DFT results

BiNi2AlO6 in #14 | r2SCAN+U+rVV10 | E_f -1.6 eV atom⁻¹
Pd2Si in P4/nmm | DFT-PBEsol | E_f -0.7 eV atom⁻¹; vs experiment: Pd2Si (P-62m): formation enthalpy = -240 kJ/mol, or -0.828 eV/atom (298 K)